Task: estimate the DFT-r2SCAN result for Hf3AlN (Cmcm).
Answer: bulk modulus 163 GPa
In the lab, Hf3AlN (phase not stated) shows a bulk modulus of 149 GPa (ceramic).

Q: What does GFN1-xTB (tight binding) give for InAl5P6 (C222) (remark: without LO-TO splitting)?
A: The highest zone-center phonon is 394 cm-1.

Q: What does DFT-r2SCAN give for MnAg2BaS4 (I222)?
A: The magnetic moment is 0.40 μB/atom.

Q: What does DFT-HSE06 give for Tl2O3 (Ia-3)?
A: The formation energy is -0.58 eV/atom.
In experiments on it, the formation enthalpy is -394.6 kJ/mol (Mn2O3 type (D5_3), 298 K).

Q: What does r2SCAN and r2SCAN+U give for CoYSrO4 (I4mm)?
A: The largest Pockels coefficient is 6.32 pm/V, the largest n3r is 93.3 pm/V and the largest n3r over the permittivity along the field is 7.03 pm/V.

Q: What does GFN1-xTB (tight binding) give for Ga4BAs5 (R3m)?
A: The bulk modulus is 68 GPa.

Task: estimate the r2SCAN+U result for a randomly substituted solid solution of LaSc0.75Ti0.25O3 (Pnma).
Answer: formation energy -3.83 eV/atom

Task: estimate the DFT-r2SCAN result for MoNi4Pt3 (I4/mmm).
Answer: magnetic moment 0.00 μB/atom